Computed values

Calculations on amorphous Ta88Si12 oxide with r2SCAN+rVV10 (remark: a learned potential made the glass) yield a mass per unit volume of 6.82 g/cm3.

With r2SCAN, we obtain for cubic Co$_{6}$IrPd (space group No. 225) a theoretical density of 11.24 g/cm3, an energy of cohesion of 4.93 eV atom⁻¹ and a density of states at the Fermi level of 0.68 per eV per atom.

Calculations on Ga3AlP2Sb2 (space group Cmm2) (+3% uniaxial strain along [001]) with r2SCAN yield a minimum optical phonon frequency ω$_{min}$ at the Γ point (imaginary modes negative) of 72.08 cm^-1.

Calculations on NH5VSe2O7 (space group P21/m) with r2SCAN+U yield a maximum integrated spin magnetization within an atomic sphere of 0.72 μB.

Calculations on EuGa3(BO3)4 (space group C2) with r2SCAN yield a formation energy relative to the convex hull of 7 meV/atom, an energy of cohesion of 5.98 eV atom⁻¹ and a theoretical density of 5.11 g/cm3.

With HSE06, we obtain for interstitial H in Sr2BN2F (space group Pnma) a (+1/-1) level relative to the valence band maximum of 2.24 eV and a (+1/-1) level's depth below the conduction band minimum of 1.50 eV.

Calculations on rhombohedral Al$_{7}$P$_{4}$As$_{2}$Sb (space group No. 160) with PET-OMat-S (machine-learned potential) yield a modulus of rigidity (Hill average) of 39.84 GPa, an E$_{VRH}$ of 100.6 GPa, an elastic stiffness c11 of 127.3 GPa, an elastic stiffness c12 of 43.67 GPa, an elastic stiffness c13 of 37.11 GPa and an elastic stiffness c33 of 145.5 GPa.

Calculations on monoclinic Y$_{2}$MnSi$_{2}$ (space group No. 12) with r2SCAN yield a stiffness matrix element C$_{44}$ of 79.7 GPa, a stiffness matrix element C$_{55}$ of 65.1 GPa, a stiffness matrix element C$_{66}$ of 84.2 GPa, a stiffness matrix element C$_{15}$ of -9.7 GPa, a stiffness matrix element C$_{25}$ of -1.2 GPa and a stiffness matrix element C$_{35}$ of 0.9 GPa.

Calculations on orthorhombic Ca$_{3}$MgAu$_{6}$Ge$_{4}$ (space group No. 44) with r2SCAN yield an ε″ (interband, 3 eV) of 17 and an ε″ (interband, 5 eV) of 5.9.

Calculations on BaZn2Bi2 (space group P-3m1) with r2SCAN yield a near-Fermi-level density of states (DOS, window half-width ≈ 0.2 eV) of 0.064 states/eV per atom.

With r2SCAN, we obtain for monoclinic Mg$_{8}$Au$_{2}$In (space group No. 12) a DOS(E$_{F}$) (with SOC) of 0.38 per eV per atom.

Calculations on rhombohedral Tl$_{6}$TeO$_{6}$ (space group No. 148) with r2SCAN yield a calculated lowest direct bandgap of 2.16 eV and a calculated SOC-corrected band gap of 2.04 eV.

Calculations on tetragonal Sc$_{3}$Ru$_{2}$Cd (space group No. 123) with r2SCAN yield a shortest Sc–Ru bond length of 2.72 Å and a shortest Sc–Cd bond length of 3.11 Å.

Calculations on $\mathrm{V_{Cd}}$ in orthorhombic MgCdTe$_{2}$ (space group No. 26) with r2SCAN+rVV10 with HSE06 band edges (remark: further charges may be stable) yield a 300 K emission peak width (FWHM) for capture of a CBM electron by the -1 charge state of 0.31 eV.

With r2SCAN, we obtain for hexagonal ZrRu$_{6}$P$_{4}$ (10$\bar{1}$0) (space group No. 187) (terminated by Ru over 2 P and, on the other side, terminated by 2 Ru over P) a mean E$_{surf}$ of 2.31 J m-2 and an average tensile surface stress (τ$_{11}$ + τ$_{22}$)/2 of 2.6 N/m.

Calculations on tetragonal Sc$_{5}$Bi$_{4}$Se (112) (space group No. 139) with r2SCAN yield a WF of 3.97 eV.

With r2SCAN+rVV10, we obtain for cubic Ba$_{2}$ScHfS$_{6}$ (space group No. 225) an enthalpy of formation of -2.08 eV atom⁻¹.

Calculations on tetragonal Sc$_{4}$Pd$_{4}$Pt$_{5}$ (space group No. 87) with r2SCAN yield an ε″ (interband, 3 eV) of 16 and an ε″ (interband, 5 eV) of 10.

With PBEsol+D3(BJ), we obtain for monoclinic AgNCO (space group No. 11) (remark: doubtful) a harmonic mean of the directional hole effective masses of 1.688 m_e.

With r2SCAN, we obtain for tetragonal SrMnNiP$_{2}$ (space group No. 119) a mean atomic spin moment of manganese including its induced spin density of 2.99 μB.

Calculations on In2TeSe2 (space group C2/m) with r2SCAN+rVV10 yield a calculated lowest direct bandgap of 0.64 eV and a calculated SOC-corrected band gap of 0.63 eV.

Calculations on Hf2Ni9Ge (space group P4/mmm) with r2SCAN yield a maximum ρλ over the transport axes of 85.3 ×10⁻¹⁶ Ω m².

With r2SCAN, we obtain for hexagonal Ca$_{5}$Au$_{3}$ (space group No. 193) a 5d orbital population per Au atom (occupied states) of 9.9 and a mean energy of the filled gold 5d states measured from the Fermi level of -4.88 eV.

With r2SCAN, we obtain for tetragonal TaMoPt$_{2}$ (space group No. 123) an electric field gradient asymmetry η at the tantalum nucleus of 0.00 and an electric field gradient asymmetry η at the molybdenum nucleus of 0.00.

Calculations on monoclinic BaIn$_{3}$Bi$_{4}$ (space group No. 12) with r2SCAN+rVV10 yield a stiffness matrix element C$_{44}$ of 9.2 GPa, a stiffness matrix element C$_{55}$ of 12.7 GPa, a stiffness matrix element C$_{66}$ of 5.6 GPa, a stiffness matrix element C$_{15}$ of 1.4 GPa, a stiffness matrix element C$_{25}$ of 1.6 GPa and a stiffness matrix element C$_{35}$ of 0.3 GPa.

With r2SCAN, we obtain for orthorhombic ErPt$_{2}$Si (space group No. 62) a stiffness matrix element C$_{44}$ of 52.2 GPa and a stiffness matrix element C$_{55}$ of 77.8 GPa.

With r2SCAN+rVV10, we obtain for triclinic C$_{28}$H$_{18}$Cl$_{6}$Cu$_{2}$N$_{2}$O$_{16}$ (space group No. 2) an EFG V$_{zz}$ (N) of 1.95 ×10²¹ V/m², an electric field gradient asymmetry η at the nitrogen nucleus of 0.41, an absolute value of eQV_zz/h at the nitrogen nucleus of 0.961 MHz, a highest-frequency N NQR line of 0.818 MHz, an EFG V$_{zz}$ (Cu) of -14.7 ×10²¹ V/m² and an electric field gradient asymmetry η at the copper nucleus of 0.25.

With r2SCAN, we obtain for hexagonal Ni$_{3}$Pd$_{3}$Ge$_{2}$Si (space group No. 189) a hyperbolic window width of 0.00 eV and an interband ε$_{2}$ averaged over 800–2500 nm of 30.

With r2SCAN+rVV10 with HSE06 band edges, we obtain for the ZnSnF$_{6}$(01$\bar{1}$2)/c-BN(110) heterointerface a barrier height for holes going from ZnSnF$_{6}$ to BN of -3.14 eV and a barrier height for electrons going from BN to ZnSnF$_{6}$ of -2.60 eV.

Calculations on tetragonal TiFe$_{2}$Pt (100) (space group No. 123) (terminated by FePt over TiFe) with r2SCAN yield a WF of 4.47 eV.

Calculations on tetragonal CaCoNiSi$_{2}$ (space group No. 131) with HSE06 (remark: doubtful: it includes the strain energy of another functional's geometry) yield an enthalpy of formation of -0.47 eV atom⁻¹.

With HSE06, we obtain for rhombohedral SrSn$_{2}$Sb$_{2}$ (space group No. 166) a calculated energy gap of 0.00 eV.